Simulation summary

Bi4MgP8O28 (space group P1, No. 1); r2SCAN; electron density of states mass: 12 m_e; effective density of conduction states at 300 K: 1.1e+21 per cm³; distance to the next conduction band: 3.99 eV; hole mass: 5.9 m_e; hole density of states mass: 8.1 m_e; effective density of valence states at 300 K: 5.7e+20 per cm³
barium strontium fluoride Ba4SrF10 (space group I4/m, No. 87), (3 1 2) surface plane, Ba4SrF10-terminated, with Ba4SrF10 beneath; r2SCAN; surface energy: 0.5 J/m2
BaInGa2Ge (space group Imm2); r2SCAN; permittivity at 633 nm (ε1): 1.9; permittivity at 633 nm (ε2): 28
C8H6ClF3N2O4 (space group P-1, No. 2); r²SCAN+rVV10; field gradient Vzz (Cl): -0.97 ×10²¹ V/m²; field gradient's asymmetry (Cl): 0.66; quadrupole coupling size (Cl): 1.92 MHz; highest NQR line (Cl): 1.03 MHz
Ruddlesden–Popper V2Sr3O7, at 4.5 GPa; LAK; net magnetic moment: 0.2 μB/atom
scandium nickel boride Sc3Ni20B6 (space group Fm-3m, No. 225); r2SCAN (remark: without LO-TO splitting); highest zone-center phonon frequency: 537 cm-1
amorphous silicon boron magnesium oxynitride (Si0.65B0.25Mg0.1O0.562N0.809); r2SCAN (remark: a learned potential made the glass); static dielectric constant: 6.598
ZrLaO2N (space group Pnma, No. 62); r2SCAN; static dielectric constant: 68
Ca-La-Sc-In compound CaLa2Sc2In5 (space group P4/mbm, No. 127); r2SCAN; net magnetic moment: 0.1 μB/atom
Ca3PdAg2 (space group P4/mmm); r2SCAN (remark: metallic, and in good metals electrons carry most of the heat); electronic thermal conductivity by Wiedemann Franz at 300 K: 59 W/(m K); bulk over shear modulus: 2.17; longitudinal sound speed: 3.80 km/s; transverse sound speed: 2.03 km/s; mean sound speed: 2.27 km/s; Debye temperature: 235 K; minimum lattice thermal conductivity: 0.53 W/(m K)
LiAgAl2Sn2Se8 (space group Imm2); SevenNet-0 (machine-learned potential); bulk modulus: 50 GPa
lithium strontium uranium telluride Li2SrUTe4 (space group P2/m, No. 10); HSE06; calculated band gap: 1.5 eV
MoTe2 (001) (P2_1/m)/ScRh3 (110) (Pm-3m) stack; r²SCAN+rVV10; work of separation: 1.90 J/m²; shortest distance across: 2.50 Å; contact potential: 0.137 eV
Bi3Te2S (space group P-3m1); Meep, on r²SCAN+rVV10; wire-grid extinction ratio at 193 nm: 9.3 dB; wire-grid transmittance at 193 nm: 22 %
Hf3Ge2 (100) (P4/mbm)/GeAsSe (001) (Pnna) stack; r²SCAN+rVV10 (remark: this method failed a lab check: work of separation); work of separation: 2.14 J/m²
potassium scandium pyrophosphate (KScP2O7) (space group P2_1/c, No. 14); HSE06; calculated band gap: 7.1 eV